First-principles data

At the r2SCAN level, NdAuGe in P63mc shows a root-mean-square displacement of Nd along one axis at 0 K of 0.037 Å, a root-mean-square displacement of Au along one axis at 0 K of 0.036 Å and a root-mean-square displacement of Ge along one axis at 0 K of 0.043 Å.
According to HSE06 with spin–orbit coupling, electron transport in orthorhombic silver magnesium fluoride (AgMg2F5) in Cmcm has a maximum PF/τ at room temperature of 3.2 ×10¹⁰ W/(m K² s), a maximum PF/τ at 600 K of 9.1 ×10¹⁰ W/(m K² s) and a maximum PF/τ at 900 K of 17 ×10¹⁰ W/(m K² s).
At the r2SCAN level, Cr2Ni9Sb in P4/mmm shows a size of the spin moment per chromium atom with spin-orbit interaction included of 2.57 Bohr magnetons and a total spin moment M_spin with spin–orbit coupling (SOC) of 4.98 μB per formula unit.
At the r2SCAN with HSE06 band edges level, Mg on Y's site in YBiO4 in P2/c (in equilibrium with the phases into which the crystal would decompose) (remark: further charges may be stable) shows a formation energy (E_F = E_g/2) of 2.15 eV.
At the r2SCAN level, vanadium at the Hf position in tetragonal scandium hafnium nitride (ScHfN2) in P4/mmm (site fraction 1/8) (remark: doubtful) shows a density of electronic states g(E) within roughly 0.4 eV on either side of the Fermi level of 0.195 states/eV per atom, a net spin magnetic moment per cell of 2.541 Bohr magnetons and a largest on-site spin moment of 1.956 Bohr magnetons.
At the r2SCAN+rVV10 with HSE06 band edges level, a vacant Nb site in triclinic NbSe2Cl2 in P-1 (at the chemical potential limit most favorable to the defect) (remark: further charges may be stable) shows a formation energy (E_F = E_g/2) of 1.48 eV.
At the r2SCAN level, tetragonal Y3Co2B2N3 in I4/mmm shows a m(Co) of 0.12 Bohr magnetons.
At the r2SCAN+rVV10 level, WO3 in R3c shows a computed band gap of 2.7 eV. Experimentally, WO3 (P21/c) has a band gap of 2.7 eV (n-type).
At the r2SCAN+rVV10 level, the (3 1 1) facet of cubic barium mercury iridium oxide (Ba2HgIrO6) in Fm-3m (remark: perhaps lowered by a distortion) shows an E_surf of 0.9 J/m^2.
At the full matrix elements in PBEsol, on HSE06's bands level, tetragonal lithium barium tin telluride (Li2BaSnTe4) in I-42m shows a μ_e from full e–ph matrix elements of 120 cm²/Vs.
According to r2SCAN+U, triclinic sodium magnesium manganese oxide (Na3MgMn2O6) in P1 has an E_above_hull of 0.0 meV/atom and a mass density of 4.02 g/cm³.
According to r2SCAN, monoclinic Ca3CuAg intermetallic in P21/m has a C46 of 2.3 GPa.
At the HSE06 level, tetragonal CaSr3Zn2 intermetallic in P4mm (using the BaSr3Zn2 cell parameters) shows a computed band gap of 0.0 eV.
According to Hartree-Fock+SOC, monoclinic magnesium orthostannate (Mg2SnO4) in C2/m has a cell volume per atom of 12 Å³/atom.
According to r2SCAN, orthorhombic RbNbB2O6 in Pmn21 has a frequency of the most intense Raman mode of 686 1/cm, a percent of the area under the Raman spectrum due to the strongest band of 47, a scattering efficiency of the most intense Raman band of 620 ×10⁻⁹ per cm per sr, a Raman efficiency summed over all modes of 1300 ×10⁻⁹ per cm per sr and an average electronic dielectric constant of 3.16.
According to r2SCAN, the (1 0 0) facet of orthorhombic lanthanum disulphide (outermost layer a half layer of S, subsurface a half layer of S, LaS, LaS and S, from the bulk band edges) has a surface ionisation energy of 5.4 eV.
At the r2SCAN+U level, orthorhombic thallium manganese aluminum fluoride (TlMnAlF6) in Imma shows a magnetization M of 0.0 μB/atom.
At the r2SCAN level, orthorhombic K2Ge2TaNbO10 in Pna21 shows a magnetization M of 0.0 μB/atom.
According to PBEsol with spin–orbit coupling, tetragonal platinum silver silicide (Pt5AgSi) in P4/mmm has a plasma energy ħω_p of 4.7 eV, an rms Fermi velocity √⟨v_F²⟩ of 0.46 ×10⁶ m/s, an Allen–Dynes logarithmically averaged phonon energy of 11 meV, an Allen–Dynes root-mean-square phonon frequency ω_2 of 15 meV, an Eliashberg function moment 2∫ω α²F(ω) dω of 60 meV² and a phonon energy ħω where cumulative λ(ω) reaches λ/2 of 11 meV.
At the r2SCAN with HSE06 band edges level, Zr at the Tm position in monoclinic Tm4O4(BO3)Cl in P21/c (crystallographic site 4e, x/a = 0.07, y/b = 0.62, z/c = 0.41) shows a zero-phonon line for hole capture in charge state 0 of 5.24 eV, a structural relaxation energy after a defect of charge 0 captures a hole of 1.14 eV, an average phonon energy for hole capture in charge state 0 of 65 meV, a lower-bound estimate of the Huang–Rhys parameter S for hole trapping in charge state 0 of 17.6, a classical hole capture barrier (q = 0) of 3.69 eV and a peak photon energy emitted if hole capture by the 0 charge state is radiative of 4.10 eV.
According to r2SCAN+U+rVV10, tetragonal francium vanadium bromide (Fr2VBr6) in I4/mmm has an E_f of -1.4 eV/atom.
According to r2SCAN, orthorhombic LaSiAs3 in Pna21 has a ratio of bulk modulus to shear modulus of 1.54, a longitudinal sound velocity of 4.47 km s⁻¹, a shear sound velocity of 2.64 km s⁻¹, an average speed of sound of 2.93 km s⁻¹, a Debye characteristic temperature of 300 K and a minimum lattice thermal conductivity κ_min of 0.65 W/(m K).
According to r2SCAN, orthorhombic barium phosphide (BaP10) in Cmc21 (600 K) has a lattice thermal conductivity along the a axis within a single 100 nm grain of 2.2 W/(m K), a b-axis κ_ph within one 100 nm crystallite of 0.35 W/(m K) and a κ_L along c in a single 100 nm grain of 0.80 W/(m K).
At the EAM (force field) level, tetragonal Ta2MoPd9 intermetallic in P4/mmm ((001)-plane biaxial strain: +2.4%) shows a cell volume per atom of 16 Å³/atom.